Simulation summary

compound & symmetry & case & method & remark & result & measured \\
\hline
BaY$_2$Si$_6$ & R$\bar{3}$m, No. 166 & - & r²SCAN-L & - & formation energy -0.4 eV per atom & - \\
LaNiPuO6 & P-31c & - & r²SCAN+U & - & electrons per atom (filled shells, La 5d) 1.0; band centre from the valence band top (filled shells, La 5d) -2.93 eV; electrons per atom (filled shells, La 4f) 0.2; band centre from the valence band top (filled shells, La 4f) -1.89 eV; electrons per atom (filled shells, Ni 3d) 8.2; band centre from the valence band top (filled shells, Ni 3d) -2.54 eV & - \\
La$_3$InCrS$_7$ & P1, No. 1 & - & DFT (r2SCAN) & - & mean on site force constant (La) 108 N/m; mean on site force constant (In) 177 N/m; mean on site force constant (Cr) 98 N/m; mean on site force constant (S) 103 N/m & - \\
LiMn$_5$I$_{12}$ & C2/m, No. 12 & - & r²SCAN+U+rVV10 & - & mean Bader basin volume (Li) 4.0 Å³; mean Bader basin volume (Mn) 13.3 Å³; mean Bader basin volume (I) 44.2 Å³ & - \\
NbNi & P4/mmm, No. 123 & constrained to the NbPd lattice & AM05 & - & density of states within about 0.2 eV of the Fermi level 0.988 states/eV per atom; mean Fermi velocity 3.904 10⁵ m/s; largest spin moment on one atom 0.000 μB & - \\
MgBeMn$_2$Te$_4$ & Cm, No. 8 & ε_[010] = +3%, uniaxial & DFT (PBEsol) & - & hole mass (harmonic mean over directions) 0.996 m_e; largest spin moment on one atom 4.129 μB; energy relative to the unstrained cell 2.992 meV/atom; uniaxial stress, positive in tension 1.123 GPa & - \\
NaAgPuS3 & P21/m & - & DFT (r2SCAN) & - & magnetisation 0.33 T & - \\
Ni$_3$GaSn$_5$ & C2/m, No. 12 & - & DFT (r2SCAN) & - & formation energy -0.1 eV per atom & - \\
monoclinic HfO$_2$ & - & Ru hopping between interstitial positions, +1 charge state, unpaired electrons: 1 & hybrid DFT (HSE06) & this method missed its lab check & migration barrier (within the (1 0 0) plane) 3.26 eV & - \\
Sr2MgMoO6 & I4/m & Mo vacancy, in the growth that favours it most & r²SCAN with HSE06 band edges & further charges may be stable & formation energy with Fermi level at valence band top (charge +4) 1.53 eV; formation energy with Fermi level at valence band top (charge +3) 1.98 eV; formation energy with Fermi level at valence band top (charge +2) 3.34 eV; formation energy with Fermi level at valence band top (charge +1) 5.37 eV; formation energy with Fermi level at valence band top (charge 0) 7.52 eV; formation energy with Fermi level at valence band top (charge -1) 9.39 eV & - \\
Ti$_3$Zn$_3$N & Fd$\bar{3}$m, No. 227 & Cd incorporated on the Zn sublattice (12-fold site), on 1 of 12 sublattice sites & hybrid DFT (HSE06) & - & density of states within about 0.4 eV of the Fermi level 0.491 states/eV per atom & - \\
AsP$_2$ & C2/m, No. 12 & - & r²SCAN+rVV10 & - & elastic constant (C44) 20.5 GPa; elastic constant (C55) 18.2 GPa; elastic constant (C66) 12.6 GPa; elastic constant (C15) -8.4 GPa; elastic constant (C25) 2.3 GPa; elastic constant (C35) -17.4 GPa & - \\
Hf$_3$Zr$_3$TiN$_8$ & R$\bar{3}$m, No. 166 & - & DFT (r2SCAN) & - & field gradient Vzz (Hf) -4.63 ×10²¹ V/m²; field gradient's asymmetry (Hf) 0.93; quadrupole coupling size (Hf) 377 MHz; highest NQR line (Hf) 73.3 MHz; field gradient Vzz (Zr) -2.03 ×10²¹ V/m²; field gradient's asymmetry (Zr) 0.58 & - \\
BaY$_2$Ag$_3$ & P4/mmm, No. 123 & (110) slab, 10.5 Å thin film & r²SCAN+rVV10 & - & theoretical band gap 0.0 eV & - \\
GaS & P2/m, No. 10 & - & HSE06+D3 & - & formation energy -0.7 eV per atom & GaS (hexagonal, P63/mmc): formation enthalpy = -209.2 kJ/mol (298 K) \\
Na$_2$S & P6$_3$/mmc, No. 194 & - & DFT (r2SCAN) & - & elastic constant (C11) 58.1 GPa; elastic constant (C12) 49.4 GPa; elastic constant (C13) 15.4 GPa; elastic constant (C33) 34.9 GPa; elastic constant (C44) 21.4 GPa & - \\